{"compound": "CuZn2InSe4", "space_group": "I-42m", "method": "r²SCAN + SOC", "remark": "The undoped crystal's own electrons and holes change the coefficient by 10 μV/K or more up to 10¹⁸ per cm³ at 600 K and up to 10¹⁹ at 900 K, and the second set's often at heavier doping and lower temperature too. Those values, of which some even have their sign reversed, hang on the gap, and on giving electrons and holes the same relaxation time. r2SCAN usually makes a gap too narrow. HSE06 gives these bands a gap of 1.37 eV", "intrinsic thermopower at 600 K [μV/K]": -431, "intrinsic thermopower at 900 K [μV/K]": -281}
{"compound": "monoclinic SbAsSe3", "space_group": "P21/m", "method": "HSE06 + SOC", "intrinsic S at room temperature along the principal axis with the smallest σ [μV/K]": -505, "intrinsic S at T = 600 K along the principal axis with the smallest σ [μV/K]": -141, "intrinsic S at T = 900 K along the principal axis with the smallest σ [μV/K]": -109}
{"compound": "tetragonal AuInTe2", "space_group": "I-42m", "method": "r²SCAN + SOC", "intrinsic thermopower at 900 K [μV/K]": -403}
{"compound": "trigonal MgZn2P2", "space_group": "P-3m1", "method": "r²SCAN + SOC", "remark": "The undoped crystal's own electrons and holes change the coefficient by 10 μV/K or more up to 10¹⁸ per cm³ at 900 K, and the second set's often at heavier doping and lower temperature too. Those values hang on the gap, and on giving electrons and holes the same relaxation time. r2SCAN usually makes a gap too narrow. HSE06 gives these bands a gap of 1.22 eV", "intrinsic a-axis thermopower at 600 K [μV/K]": -485, "intrinsic a-axis thermopower at 900 K [μV/K]": -347, "Seebeck tensor component S_cc at 600 K without doping [μV/K]": -432, "Seebeck tensor component S_cc at 900 K without doping [μV/K]": -241}
{"compound": "tetragonal Al2BiSb", "space_group": "I-42d", "method": "r²SCAN + SOC", "remark": "The undoped crystal's own electrons and holes change the coefficient by 10 μV/K or more up to 10¹⁸ per cm³ at 900 K, and the second set's often at heavier doping and lower temperature too. Those values hang on the gap, and on giving electrons and holes the same relaxation time. r2SCAN usually makes a gap too narrow. HSE06 gives these bands a gap of 0.86 eV", "intrinsic a-axis thermopower at 600 K [μV/K]": -332, "intrinsic a-axis thermopower at 900 K [μV/K]": -219, "Seebeck tensor component S_cc at 600 K without doping [μV/K]": -295, "Seebeck tensor component S_cc at 900 K without doping [μV/K]": -172}
{"compound": "Cu2ZnSnSe3S", "space_group": "P1", "method": "r²SCAN + SOC", "remark": "The undoped crystal's own electrons and holes change the coefficient by 10 μV/K or more up to 10¹⁸ per cm³ at 300 K, up to 10¹⁹ at 600 K and up to 10²⁰ at 900 K, and the second set's often at heavier doping and lower temperature too. Those values, of which some even have their sign reversed, hang on the gap, and on giving electrons and holes the same relaxation time. r2SCAN usually makes a gap too narrow. HSE06 gives these bands a gap of 0.86 eV", "intrinsic thermopower at room temperature [μV/K]": -241, "intrinsic thermopower at 600 K [μV/K]": -116, "intrinsic thermopower at 900 K [μV/K]": -87}
{"compound": "orthorhombic Sr2MgSb2", "space_group": "Cmc21", "method": "r²SCAN + SOC", "remark": "The undoped crystal's own electrons and holes change the coefficient by 10 μV/K or more up to 10¹⁸ per cm³ at 900 K, and the second set's often at heavier doping and lower temperature too. Those values hang on the gap, and on giving electrons and holes the same relaxation time. r2SCAN usually makes a gap too narrow. HSE06 gives these bands a gap of 1.17 eV", "intrinsic a-axis thermopower at 600 K [μV/K]": -591, "intrinsic a-axis thermopower at 900 K [μV/K]": -426, "S_b (undoped, 900 K) [μV/K]": 34, "Seebeck tensor component S_cc at 600 K without doping [μV/K]": 128, "Seebeck tensor component S_cc at 900 K without doping [μV/K]": 69}
{"compound": "tetragonal Cu3NbO4", "space_group": "I-42m", "method": "r²SCAN + SOC", "remark": "The undoped crystal's own electrons and holes change the coefficient by 10 μV/K or more up to 10²¹ per cm³ at 300 K, up to 10²¹ at 600 K and up to 10²¹ at 900 K, and the second set's often at heavier doping and lower temperature too. Those values, of which some even have their sign reversed, hang on the overlap, and on giving electrons and holes the same relaxation time. r2SCAN can close a real gap. HSE06 gives these bands a gap of 1.35 eV", "intrinsic a-axis thermopower at room temperature [μV/K]": -59, "intrinsic a-axis thermopower at 600 K [μV/K]": -82, "intrinsic a-axis thermopower at 900 K [μV/K]": -92, "Seebeck tensor component S_cc at room temperature without doping [μV/K]": -11, "Seebeck tensor component S_cc at 600 K without doping [μV/K]": -54, "Seebeck tensor component S_cc at 900 K without doping [μV/K]": -74}
{"compound": "rhombohedral ScHCl", "space_group": "R-3m", "method": "HSE06 + SOC", "intrinsic thermopower at room temperature [μV/K]": -29, "intrinsic thermopower at 600 K [μV/K]": -33, "intrinsic thermopower at 900 K [μV/K]": -33}
{"compound": "Ca2HfZrN4", "space_group": "P2/m", "method": "HSE06 + SOC", "intrinsic thermopower at 900 K [μV/K]": -287}
{"compound": "ilmenite-type TiSnO3", "method": "r²SCAN + SOC", "intrinsic thermopower at 900 K [μV/K]": 477}
{"compound": "tetragonal NaZnAs", "space_group": "P4/nmm", "method": "r²SCAN + SOC", "remark": "The undoped crystal's own electrons and holes change the coefficient by 10 μV/K or more up to 10¹⁸ per cm³ at 900 K, and the second set's often at heavier doping and lower temperature too. Those values hang on the gap, and on giving electrons and holes the same relaxation time. r2SCAN usually makes a gap too narrow", "intrinsic thermopower at 600 K [μV/K]": -224, "intrinsic thermopower at 900 K [μV/K]": -151}
{"compound": "B2 TiRu", "method": "r²SCAN + SOC", "remark": "The undoped crystal's own electrons and holes change the coefficient by 10 μV/K or more up to 10²¹ per cm³ at 300 K, up to 10²¹ at 600 K and up to 10²¹ at 900 K, and the second set's often at heavier doping and lower temperature too. Those values hang on the overlap, and on giving electrons and holes the same relaxation time. HSE06 gives these bands no gap", "intrinsic thermopower at room temperature [μV/K]": 3, "intrinsic thermopower at 600 K [μV/K]": 7, "intrinsic thermopower at 900 K [μV/K]": 10}
{"compound": "orthorhombic Sr2Ge", "method": "r²SCAN + SOC", "remark": "The undoped crystal's own electrons and holes change the coefficient by 10 μV/K or more up to 10¹⁸ per cm³ at 600 K and up to 10¹⁹ at 900 K, and the second set's often at heavier doping and lower temperature too. Those values, of which some even have their sign reversed, hang on the gap, and on giving electrons and holes the same relaxation time. r2SCAN usually makes a gap too narrow", "intrinsic a-axis thermopower at 600 K [μV/K]": -15, "intrinsic a-axis thermopower at 900 K [μV/K]": -126, "S_b (undoped, 600 K) [μV/K]": -359, "S_b (undoped, 900 K) [μV/K]": -292, "Seebeck tensor component S_cc at 600 K without doping [μV/K]": -464, "Seebeck tensor component S_cc at 900 K without doping [μV/K]": -354}
{"compound": "orthorhombic HfGeTe4", "space_group": "Cmc21", "method": "r²SCAN + SOC", "remark": "The undoped crystal's own electrons and holes change the coefficient by 10 μV/K or more up to 10¹⁸ per cm³ at 600 K and up to 10¹⁹ at 900 K, and the second set's often at heavier doping and lower temperature too. Those values hang on the gap, and on giving electrons and holes the same relaxation time. r2SCAN usually makes a gap too narrow. HSE06 gives these bands a gap of 0.64 eV", "intrinsic thermopower at 600 K [μV/K]": -18}
{"compound": "triclinic As2Te2S", "space_group": "P-1", "method": "r²SCAN + SOC", "remark": "The undoped crystal's own electrons and holes change the coefficient by 10 μV/K or more up to 10¹⁹ per cm³ at 600 K and up to 10²⁰ at 900 K, and the second set's often at heavier doping and lower temperature too. Those values, of which some even have their sign reversed, hang on the gap, and on giving electrons and holes the same relaxation time. r2SCAN usually makes a gap too narrow. HSE06 gives these bands a gap of 0.74 eV", "intrinsic S at room temperature along the principal axis with the smallest σ [μV/K]": -368, "intrinsic S at T = 600 K along the principal axis with the smallest σ [μV/K]": -161, "intrinsic S at T = 900 K along the principal axis with the smallest σ [μV/K]": -69}
{"compound": "orthorhombic Ag3NbSe2S2", "space_group": "Cmm2", "method": "r²SCAN + SOC", "intrinsic thermopower at 900 K [μV/K]": 495}
{"compound": "chalcopyrite CdSiAs2", "method": "r²SCAN + SOC", "intrinsic thermopower at 600 K [μV/K]": -575, "intrinsic thermopower at 900 K [μV/K]": -403}
{"compound": "hexagonal YNbN2", "space_group": "P63/mmc", "method": "HSE06 + SOC", "intrinsic thermopower at room temperature [μV/K]": 210, "intrinsic thermopower at 600 K [μV/K]": 82, "intrinsic thermopower at 900 K [μV/K]": 31}
{"compound": "NdPdAs", "space_group": "P63/mmc", "method": "r²SCAN + SOC", "remark": "The undoped crystal's own electrons and holes change the coefficient by 10 μV/K or more up to 10²⁰ per cm³ at 300 K, up to 10²¹ at 600 K and up to 10²¹ at 900 K, and the second set's often at heavier doping and lower temperature too. Those values, of which some even have their sign reversed, hang on the overlap, and on giving electrons and holes the same relaxation time. r2SCAN can close a real gap. In the DFT code and without spin-orbit coupling, HSE06 gives these bands no gap", "intrinsic a-axis thermopower at room temperature [μV/K]": -2, "intrinsic a-axis thermopower at 600 K [μV/K]": 0, "intrinsic a-axis thermopower at 900 K [μV/K]": 3, "Seebeck tensor component S_cc at room temperature without doping [μV/K]": -47, "Seebeck tensor component S_cc at 600 K without doping [μV/K]": -86, "Seebeck tensor component S_cc at 900 K without doping [μV/K]": -112}
{"compound": "monoclinic NbOI2", "space_group": "C2", "method": "r²SCAN + SOC", "remark": "The undoped crystal's own electrons and holes change the coefficient by 10 μV/K or more up to 10¹⁹ per cm³ at 900 K, and the second set's often at heavier doping and lower temperature too. Those values, of which some even have their sign reversed, hang on the gap, and on giving electrons and holes the same relaxation time. r2SCAN usually makes a gap too narrow. HSE06 gives these bands a gap of 1.61 eV", "Seebeck coefficient S of the undoped material in its most conductive direction at 600 K [μV/K]": -973, "Seebeck coefficient S of the undoped material in its most conductive direction at 900 K [μV/K]": -687, "undoped Seebeck coefficient along the second-best conducting direction at 600 K [μV/K]": -58, "undoped Seebeck coefficient along the second-best conducting direction at 900 K [μV/K]": -42, "intrinsic S at T = 600 K along the principal axis with the smallest σ [μV/K]": 742, "intrinsic S at T = 900 K along the principal axis with the smallest σ [μV/K]": 575}
{"compound": "HgGa4P4Se", "space_group": "R3m", "method": "r²SCAN + SOC", "remark": "The undoped crystal's own electrons and holes change the coefficient by 10 μV/K or more up to 10¹⁸ per cm³ at 900 K, and the second set's often at heavier doping and lower temperature too. Those values hang on the gap, and on giving electrons and holes the same relaxation time. r2SCAN usually makes a gap too narrow. HSE06 gives these bands a gap of 1.53 eV", "intrinsic a-axis thermopower at 600 K [μV/K]": -607, "intrinsic a-axis thermopower at 900 K [μV/K]": -459, "Seebeck tensor component S_cc at 600 K without doping [μV/K]": -1072, "Seebeck tensor component S_cc at 900 K without doping [μV/K]": -820}
{"compound": "CuAu-ordered CuAlSe2", "method": "r²SCAN + SOC", "intrinsic a-axis thermopower at 900 K [μV/K]": -442, "Seebeck tensor component S_cc at 900 K without doping [μV/K]": -647}
{"compound": "gamma′-GaSe", "space_group": "R-3m", "method": "r²SCAN + SOC", "intrinsic a-axis thermopower at 900 K [μV/K]": -660, "Seebeck tensor component S_cc at 900 K without doping [μV/K]": 256}
{"compound": "orthorhombic CuPtGaO4", "space_group": "Imma", "method": "HSE06 + SOC", "intrinsic thermopower at 900 K [μV/K]": -730}
{"compound": "D024 HfPt3", "space_group": "P63/mmc", "method": "r²SCAN + SOC", "remark": "The undoped crystal's own electrons and holes change the coefficient by 10 μV/K or more up to 10²⁰ per cm³ at 300 K, up to 10²¹ at 600 K and up to 10²¹ at 900 K, and the second set's often at heavier doping and lower temperature too. Those values, of which some even have their sign reversed, hang on the overlap, and on giving electrons and holes the same relaxation time. HSE06 gives these bands no gap", "intrinsic thermopower at room temperature [μV/K]": -7, "intrinsic thermopower at 600 K [μV/K]": -10, "intrinsic thermopower at 900 K [μV/K]": -1}
{"compound": "tetragonal Be2SnGeAs4", "space_group": "I-4", "method": "r²SCAN + SOC", "remark": "The undoped crystal's own electrons and holes change the coefficient by 10 μV/K or more up to 10¹⁸ per cm³ at 900 K, and the second set's often at heavier doping and lower temperature too. Those values hang on the gap, and on giving electrons and holes the same relaxation time. r2SCAN usually makes a gap too narrow. HSE06 gives these bands a gap of 1.19 eV", "intrinsic thermopower at 600 K [μV/K]": 1, "intrinsic thermopower at 900 K [μV/K]": 10}
{"compound": "triclinic Cu2InAlSe2S2", "space_group": "P1", "method": "r²SCAN + SOC", "remark": "The undoped crystal's own electrons and holes change the coefficient by 10 μV/K or more up to 10¹⁸ per cm³ at 900 K, and the second set's often at heavier doping and lower temperature too. Those values hang on the gap, and on giving electrons and holes the same relaxation time. r2SCAN usually makes a gap too narrow. HSE06 gives these bands a gap of 1.71 eV", "Seebeck coefficient S of the undoped material in its most conductive direction at 600 K [μV/K]": -463, "Seebeck coefficient S of the undoped material in its most conductive direction at 900 K [μV/K]": -349, "undoped Seebeck coefficient along the second-best conducting direction at 600 K [μV/K]": -601, "undoped Seebeck coefficient along the second-best conducting direction at 900 K [μV/K]": -404, "intrinsic S at T = 600 K along the principal axis with the smallest σ [μV/K]": -644, "intrinsic S at T = 900 K along the principal axis with the smallest σ [μV/K]": -400}
{"compound": "hexagonal TbCuPb", "space_group": "P63mc", "method": "HSE06", "intrinsic thermopower at room temperature [μV/K]": -11, "intrinsic thermopower at 600 K [μV/K]": -20, "intrinsic thermopower at 900 K [μV/K]": -26}
{"compound": "CrB-type VB", "method": "r²SCAN + SOC", "remark": "The undoped crystal's own electrons and holes change the coefficient by 10 μV/K or more up to 10²¹ per cm³ at 300 K, up to 10²¹ at 600 K and up to 10²¹ at 900 K, and the second set's often at heavier doping and lower temperature too. Those values, of which some even have their sign reversed, hang on the overlap, and on giving electrons and holes the same relaxation time. r2SCAN can close a real gap. HSE06 gives these bands no gap", "intrinsic a-axis thermopower at room temperature [μV/K]": -14, "intrinsic a-axis thermopower at 600 K [μV/K]": -24, "intrinsic a-axis thermopower at 900 K [μV/K]": -29, "S_b (undoped, 300 K) [μV/K]": -25, "S_b (undoped, 600 K) [μV/K]": -42, "S_b (undoped, 900 K) [μV/K]": -52}
{"compound": "rhombohedral MgHgTe2", "space_group": "R3m", "method": "r²SCAN + SOC", "remark": "The undoped crystal's own electrons and holes change the coefficient by 10 μV/K or more up to 10¹⁸ per cm³ at 600 K and up to 10¹⁹ at 900 K, and the second set's often at heavier doping and lower temperature too. Those values, of which some even have their sign reversed, hang on the gap, and on giving electrons and holes the same relaxation time. r2SCAN usually makes a gap too narrow. HSE06 gives these bands a gap of 0.74 eV", "intrinsic a-axis thermopower at room temperature [μV/K]": -411, "intrinsic a-axis thermopower at 600 K [μV/K]": -246, "intrinsic a-axis thermopower at 900 K [μV/K]": -174, "Seebeck tensor component S_cc at room temperature without doping [μV/K]": -663, "Seebeck tensor component S_cc at 600 K without doping [μV/K]": -325, "Seebeck tensor component S_cc at 900 K without doping [μV/K]": -214}
{"compound": "monoclinic CuNbO3", "space_group": "P21/c", "method": "r²SCAN + SOC", "remark": "The undoped crystal's own electrons and holes change the coefficient by 10 μV/K or more up to 10¹⁸ per cm³ at 600 K and up to 10²⁰ at 900 K, and the second set's often at heavier doping and lower temperature too. Those values, of which some even have their sign reversed, hang on the gap, and on giving electrons and holes the same relaxation time. r2SCAN usually makes a gap too narrow. HSE06 gives these bands a gap of 1.80 eV", "intrinsic thermopower at 600 K [μV/K]": -501, "intrinsic thermopower at 900 K [μV/K]": -429}